Calculated properties

Within HISS, La2AgIn3 (P3m1, No. 156) is found to have a mean atomic volume of 27.8 Å^3/atom.

Within HSE, Re2Sb4O13 (P-1, No. 2) is found to have a calculated min. direct gap of 3.76 eV, a calculated band gap including spin-orbit coupling of 3.67 eV and a calculated min. direct gap (incl. SOC) of 3.74 eV.

BeCd2ZnAs8 (P1, No. 1) was studied in r2SCAN+rVV10, where its compression modulus equals 59 GPa.

Within r²SCAN, diaspore (AlO(OH)) (Pnma) is found to have a one-dimensional rms displacement of Al atoms at 0 K of 0.042 Å, a one-dimensional rms displacement of O atoms at 0 K of 0.049 Å and a one-dimensional rms displacement of H atoms at 0 K of 0.117 Å.

Within LDA, ordered In0.5Ga0.5AsO4 (Immm, No. 71) is found to have a mean atomic volume of 10.2 Å^3/atom.

Within HSE, Cu5O4(AsO4)2 (P-1) is found to have a calculated min. direct gap of 1.80 eV.

Cu3CrTe2S2 (Cmm2, No. 35) was studied in r²SCAN, where its Cr-site μ_spin magnitude (incl. SOC) equals 1.92 μB.

KGe2V3O9 (P6_3/mmc, No. 194) was studied in r2SCAN+U, where its magnitude of e²qQ/h at the Ge site equals 15.9 MHz, its highest zero-field quadrupole resonance frequency of the Ge nuclei equals 2.65 MHz, its principal component of the electric field gradient at the vanadium site equals 8.80 ×10²¹ V/m², its η of the EFG at V equals 0.02, its magnitude of e²qQ/h at the V site equals 11.1 MHz and its highest zero-field quadrupole resonance frequency of the V nuclei equals 2.37 MHz.

HfTiO4 (Pm) (on the lattice of HfZrO4) was studied in HSEsol (remark: doubtful), where its electron band mass equals 2.28 m0.

Within HSE, KAc(SO4)2 (P-1, No. 2) is found to have a calculated band-gap energy of 7.88 eV.

MnZrTiSe4 (Cm, No. 8) was studied in r²SCAN, where its Mn-3d N(EF) per eV per Mn atom equals 0.070, its Zr-4d N(EF) per eV per Zr atom equals 0.33, its Ti-3d N(EF) per eV per Ti atom equals 1.13 and its Se-4p N(EF) per eV per Se atom equals 0.061.

MnFe6Al5 (Cmmm, No. 65) (biaxially strained by -2% in the (001) plane) was studied in GGA-PBEsol, where its lattice parameter along the a axis equals 3.920 Å, its lattice constant b equals 11.76 Å, its unit-cell parameter c equals 5.767 Å, its D_calc equals 6.560 g/cm3, its mean NN distance equals 2.413 Å and its shortest Mn nearest-neighbour distance equals 2.405 Å.

V_Se in Sb2SeS2 (R-3m, No. 166) was studied in r2SCAN+rVV10 with HSE06 band edges (remark: further charges may be stable), where its charge-state transition level (+2/0) referenced to the VBM equals 0.74 eV and its charge-state transition level (+2/0) under the CBM equals 0.14 eV.

monoclinic K3Fe(CN)6 was studied in r²SCAN, where its Bader partial charge averaged over K sites equals 0.89 e, its Bader partial charge averaged over Fe sites equals 1.22 e, its Bader partial charge averaged over C sites equals 0.82 e and its Bader partial charge averaged over N sites equals -1.47 e.

Within r2SCAN with the coupling to phonons, Nb4C3S2 (P-3m1) (spin-orbit: if heavy) is found to have a r2SCAN electronic specific heat coefficient γ, including any spin-orbit correction of 5.62 mJ/(mol K²).

Within r²SCAN, Zr3Te(1 1 0) surface (I-4, No. 82) (top layer Zr, then Zr and Zr) is found to have a mean in-plane tensile surface stress of 0.1 N/m.

Positive charge carriers (holes) in SnSe2 (Fd-3m, No. 227) was studied in HSE06 + spin-orbit coupling, where its 900 K Seebeck coefficient when doped to 1e+18 carriers per cubic centimeter equals 41 μV K⁻¹, its 900 K Seebeck coefficient when doped to 1e+19 carriers per cubic centimeter equals 574 μV K⁻¹, its 900 K Seebeck coefficient when doped to 1e+20 carriers per cubic centimeter equals 411 μV K⁻¹ and its 900 K Seebeck coefficient when doped to 1e+21 carriers per cubic centimeter equals 215 μV K⁻¹.

Within r²SCAN, BaIn2Te4(0 1 0) surface (Cccm, No. 66) is found to have a surface energy per unit area of 0.32 J m-2.

Within HSE, InOF (P4_12_12, No. 92) is found to have a calculated band-gap energy of 3.20 eV.

Within r2SCAN+rVV10, CrHf3Se8 (R-3m, No. 166) is found to have a mean Cr Bader volume of 10.7 Å³, a mean Hf Bader volume of 12.9 Å³ and a mean Se Bader volume of 30.7 Å³.

Within r²SCAN, Hf2ZrNi2Rh2As4 (Pm, No. 6) is found to have a ΔEf of -0.86 eV atom⁻¹.

Ta2Mo9 (C2/m, No. 12) was studied in r²SCAN, where its principal component of the electric field gradient at the tantalum site equals 3.45 ×10²¹ V/m², its η of the EFG at Ta equals 0.42, its magnitude of e²qQ/h at the Ta site equals 265 MHz and its highest zero-field quadrupole resonance frequency of the Ta nuclei equals 55.7 MHz.

Within r2SCAN+U, BaCeI4 (C2/c, No. 15) is found to have a mean Ba Bader volume of 29.3 Å³, a mean Ce Bader volume of 24.6 Å³ and a mean I Bader volume of 48.6 Å³.

Ca2FeSbO6 (P2_1/c, No. 14) was studied in r2SCAN+U, where its vib. free energy (50 K) equals 64 meV/atom, its vib. free energy (100 K) equals 63 meV/atom, its vib. free energy (200 K) equals 55 meV/atom, its vib. free energy (298 K) equals 39 meV/atom, its vib. free energy (600 K) equals -46 meV/atom and its vib. free energy (1000 K) equals -214 meV/atom.

Cl on S's site in Sc2S3 (C2/m) (site 4i at 0.26 0 0.76) was studied in HSE, where its charge-state transition level (+1/0) referenced to the VBM equals 1.90 eV and its charge-state transition level (+1/0) under the CBM equals 0.01 eV.

Mg2MnTe3 (Cc, No. 9) was studied in r2SCAN+rVV10, where its density of states effective mass for electrons equals 1.3 m0, its electron effective density of states (Nc) at 300 K equals 3.6e+19 cm⁻³, its E(next same-spin CB) − E(lowest CB) equals 0.03 eV, its hole eff. mass equals 1.7 m0, its hole density-of-states effective mass equals 4.9 m0 and its valence-band effective DOS at 300 K equals 2.7e+20 cm⁻³.

NiPSe3(1 3 1) surface (C2/m, No. 12) (top layer P, then Ni2Se6) was studied in r2SCAN+rVV10, where its height of occupied surface states above the valence-band maximum (VBM) equals 0.13 eV, its onset of empty surface states below the bulk CB edge equals 0.61 eV and its mean in-plane tensile surface stress equals 1.0 N/m.

Within LDA, LiScNiSi (F-43m, No. 216) is found to have a ΔEf of -0.73 eV atom⁻¹.

Within r²SCAN, ordered In0.25Al0.75P (Amm2, No. 38) (at 1.5 gigapascals) is found to have a wavenumber of the lowest-lying optical phonon at the Brillouin zone centre (negative if imaginary) of 71.12 cm^-1, a direction-averaged lattice contribution to the thermal conductivity at 300 K of 38.13 W m⁻¹ K⁻¹ and a lattice thermal conductivity (κxx + κyy + κzz)/3 at 300 K with one isotope per element of 38.22 W m⁻¹ K⁻¹.

In2Ga5 (C2/m, No. 12) was studied in r²SCAN, where its mean atomic volume equals 21.1 Å^3/atom.

Within r²SCAN, Zr6Co2Ru (Immm, No. 71) is found to have an abs. cross section per particle volume (small sphere in water, 400–700 nm) of 11 μm²/μm³ and an abs. cross section per particle volume (small sphere in water, 700–1350 nm) of 3.6 μm²/μm³.

Within HSE06 + spin-orbit coupling, positive charge carriers (holes) in ordered MgSn0.5Si0.5As2 (I-4, No. 82) is found to have a (S²σ/τ)_max at T = 300 K subject to abs(S) ≥ 100 μV/K of 10 ×10¹⁰ W/(m K² s).